Simulation summary

HSE06 gives Ti2ZnAl in P4/mmm, tetragonal a unit-cell volume of 62.78 Å³, a number of formula units Z of 1 and a volume per atom of 15.69 Å³.
r2SCAN predicts that Co2FeGa in Fm-3m, cubic has a unit cell volume (16 atoms) of 182.4 Å³.
PBEsol gives H3InNF3 in Aem2, orthorhombic a unit cell volume (32 atoms) of 349.1 Å³.
r2SCAN+U+rVV10 predicts that Rb2CoI4 in I-42m, tetragonal has a cell volume of 580.0 Å³ and a number of formula units Z of 2.
r2SCAN gives UMg2Pt2 in I4/mmm, tetragonal a unit cell volume (10 atoms) of 189.3 Å³ and a volume per atom of 18.93 Å³.
HSE06 gives fergusonite YNbO4 in C2/c a conventional cell volume of 293.5 Å³ and a number of atoms in the cell of 24.
SevenNet-0 (machine-learned potential) gives ordered Mg0.75Zn0.25O in Pm-3m, cubic a unit cell volume (8 atoms) of 78.30 Å³.
r2SCAN gives NaLi2LaBi2 in P-3m1, trigonal a cell volume of 156.2 Å³ and a number of formula units Z of 1.
r2SCAN gives ZrNi2Zn in Fm-3m, cubic a volume of the unit cell (Z = 4) of 221.3 Å³.
SOGGA predicts that PbSnCdSe3 in P2_1/m, monoclinic has a unit cell volume of 330.7 Å³, a number of atoms in the cell of 12 and a volume per atom of 27.55 Å³.
r2SCAN gives CsTiSe2 in C2/c, monoclinic a cell volume V (16 atoms) of 576.1 Å³.
PBE gives Bi5Sb3 in R3m, rhombohedral a unit cell volume (hexagonal axes, 24 atoms) of 844.9 Å³ and a volume per atom of 35.20 Å³.
PET-MAD-S 1.6 (machine-learned potential) predicts that Ti2Pd3NiGe3 in Amm2, orthorhombic has a unit cell volume (Z = 2) of 272.1 Å³.
PBEsol gives SnSi3 in Fmm2, orthorhombic a volume of the unit cell of 392.5 Å³ and a number of formula units Z of 4.
r2SCAN predicts that Pd3Ge in I4/mcm has a cell volume (Z = 4) of 238.2 Å³ and a volume per atom of 14.89 Å³.
r2SCAN+rVV10 gives Ba4NbBi4 in P4_2/nmc, tetragonal a cell volume of 759.6 Å³ and a number of atoms in the cell of 18.
r2SCAN+rVV10 gives NaInBr3 in R3, rhombohedral a cell volume V (hexagonal axes, 30 atoms) of 936.3 Å³.
r2SCAN+U predicts that double perovskite Cs2AgFeBr6 has a unit cell volume (Z = 4) of 1269 Å³.
PBEsol gives Rb2ScSbSe4 in P2/m, monoclinic a cell volume V of 227.5 Å³ and a number of atoms in the cell of 8.
r2SCAN+D3(BJ) gives MgCu2GeSe4 in I-42m, tetragonal a cell volume of 355.5 Å³, a number of formula units Z of 2 and a volume per atom of 22.22 Å³.
PBEsol gives YAlN2 in R-3m, rhombohedral a unit cell volume (hexagonal axes) of 135.6 Å³ and a number of formula units Z of 3.
r2SCAN predicts that Mg4Zn2S3Te3 in Cm has a volume of the unit cell (24 atoms) of 636.2 Å³.
r2SCAN+rVV10 predicts that LaPtAs in P6_3/mmc, hexagonal has a unit cell volume of 266.9 Å³, a number of atoms in the cell of 12 and a volume per atom of 22.24 Å³.
RPBE gives ordered InP0.375As0.625 in R3m, rhombohedral a unit cell volume (hexagonal axes) of 1427 Å³ and a number of atoms in the cell of 48.
r2SCAN gives AlGa2Sb3 in P3m1, trigonal a volume of the unit cell of 174.7 Å³ and a number of formula units Z of 1.
PBEsol predicts that B2 MgLa in Pm-3m has a conventional cell volume of 59.59 Å³ and a number of formula units Z of 1.
r2SCAN gives Ni15PdSb4 in P4/mmm, tetragonal a volume of the conventional unit cell of 248.0 Å³, a number of formula units Z of 1 and a volume per atom of 12.40 Å³.
r2SCAN gives CsWAsO6 in P312, trigonal a cell volume of 150.2 Å³ and a number of formula units Z of 1.
r2SCAN gives V3Mo3Si2 in R32, rhombohedral a unit-cell volume (hexagonal axes, Z = 3) of 326.6 Å³.
r2SCAN+rVV10 gives Pb3MgNb2O9 (lead magnesium niobate) in P-3m1, trigonal a conventional cell volume (15 atoms) of 194.3 Å³.
OFR2 predicts that monoclinic Cu2GeS3 in Cc has a volume of the conventional unit cell of 433.2 Å³ and a number of atoms in the cell of 24.
LDA predicts that Xe (xenon) in Im-3m, cubic has a volume of the unit cell (2 atoms) of 100.9 Å³ and a volume per atom of 50.45 Å³.